{"formula": "CuHg2BS4", "sg": "I-4", "xc": "r2SCANh", "cell volume V (Z = 2) [Å³]": 306.2}
{"formula": "Zr2Zn3", "sg": "Fdd2", "xc": "PBEsol", "unit-cell volume [Å³]": 688.2, "number of formula units Z": 8}
{"formula": "NiHf5As3", "sg": "P63/mcm", "xc": "r²SCAN", "cell volume [Å³]": 315.2, "number of atoms in the cell": 18, "volume per atom [Å³]": 17.51}
{"formula": "AlGa2HgBa", "sg": "I-4m2", "xc": "optPBE-vdW", "unit cell volume (10 atoms) [Å³]": 247.6, "volume per atom [Å³]": 24.76}
{"formula": "cubic SnCaO3", "xc": "LDA", "unit cell volume [Å³]": 63.17, "number of formula units Z": 1}
{"formula": "SnSiGe2O8", "sg": "P-1", "xc": "SevenNet-0 (machine-learned potential)", "cell volume V [Å³]": 119.5, "number of formula units Z": 1}
{"formula": "Bi2O3", "sg": "Fdd2", "xc": "PBEsol", "cell volume V (40 atoms) [Å³]": 947.4}
{"formula": "PdPt", "sg": "Imma", "xc": "PET-MAD-S 1.6 (machine-learned potential)", "unit-cell volume [Å³]": 242.0, "number of atoms in the cell": 16}
{"formula": "Zr4N4SO", "sg": "Cm", "xc": "SevenNet-0+D3(BJ) (machine-learned potential)", "conventional cell volume [Å³]": 322.0, "number of formula units Z": 2, "volume per atom [Å³]": 16.10}
{"formula": "Be16Hg16OTe31", "sg": "C2", "xc": "HSEsol", "volume of the conventional unit cell [Å³]": 3453, "number of atoms in the cell": 128}
{"formula": "AlIn6N7", "sg": "I4/mmm", "xc": "PBEsol", "cell volume V (Z = 2) [Å³]": 337.6}
{"formula": "Ni3K4F12", "sg": "P4/mmm", "xc": "r2SCAN+U", "conventional cell volume [Å³]": 255.4, "number of formula units Z": 1}
{"formula": "HfSc3N4", "sg": "Cmmm", "xc": "r²SCAN", "unit cell volume [Å³]": 182.7, "number of atoms in the cell": 16}
{"formula": "HfSc2N2", "sg": "Immm", "xc": "MACE-MPA-0 (machine-learned potential)", "volume of the conventional unit cell [Å³]": 139.1, "number of atoms in the cell": 10}
{"formula": "ReMgS4", "sg": "Cmmm", "xc": "r²SCAN", "cell volume V [Å³]": 242.0, "number of formula units Z": 2}
{"formula": "PdBaSb2", "sg": "Cmcm", "xc": "PBEsol", "volume of the conventional unit cell (16 atoms) [Å³]": 438.5}
{"formula": "C15 Rh2Gd", "xc": "revPBE+D3", "volume of the unit cell [Å³]": 412.6, "number of atoms in the cell": 24, "volume per atom [Å³]": 17.19}
{"formula": "Ba2CN2I2", "sg": "C2/m", "xc": "HSE06", "unit-cell volume [Å³]": 427.6, "number of formula units Z": 2}
{"formula": "CuPt-ordered Ga2PAs", "xc": "PBE", "volume of the conventional unit cell (hexagonal axes) [Å³]": 267.0, "number of formula units Z": 3}
{"formula": "In3Ga2P4Sb", "sg": "R3m", "xc": "HSE06", "unit-cell volume (hexagonal axes) [Å³]": 756.0, "number of formula units Z": 3}
{"formula": "ZrNpS4", "sg": "C2/m", "xc": "r2SCAN+rVV10", "cell volume [Å³]": 301.6, "number of atoms in the cell": 12}
{"formula": "ZnZrTi2", "sg": "P4mm", "xc": "LDA", "unit cell volume (Z = 1) [Å³]": 66.65}
{"formula": "KAsHf2O6", "sg": "Amm2", "xc": "PBEsol", "unit-cell volume [Å³]": 273.5, "number of atoms in the cell": 20}
{"formula": "NbTa3Hf2N6", "sg": "P-6m2", "xc": "SevenNet-l3i5 (machine-learned potential)", "cell volume V [Å³]": 133.4, "number of formula units Z": 1}
{"formula": "Ru3Ti3C2N4", "sg": "P3m1", "xc": "r2SCAN+SOC", "unit cell volume [Å³]": 120.7, "number of formula units Z": 1}
{"formula": "SnCd3Se4", "sg": "I-42m", "xc": "PET-OMAD-S (machine-learned potential)", "cell volume V [Å³]": 484.2, "number of formula units Z": 2}
{"formula": "GaAg2Au2", "sg": "P4/mbm", "xc": "PBEsol", "volume of the conventional unit cell (10 atoms) [Å³]": 179.3}
{"formula": "Hf3S4Te2", "sg": "P3m1", "xc": "HSE06+D3(BJ)", "unit cell volume [Å³]": 211.2, "number of formula units Z": 1}
{"formula": "Na3LiTi4Ir4Sn4", "sg": "P-43m", "xc": "PBEsol", "volume of the unit cell (16 atoms) [Å³]": 258.8}
{"formula": "In2Ag3", "sg": "P-3m1", "xc": "r²SCAN", "unit cell volume [Å³]": 105.8, "number of atoms in the cell": 5, "volume per atom [Å³]": 21.15}
{"formula": "Ir4Co", "sg": "P63/mmc", "xc": "r²SCAN", "volume of the conventional unit cell (Z = 2) [Å³]": 136.6}
{"formula": "ordered In0.125Al0.875", "sg": "R-3m", "xc": "LDA", "volume of the unit cell (hexagonal axes) [Å³]": 410.0, "number of atoms in the cell": 24}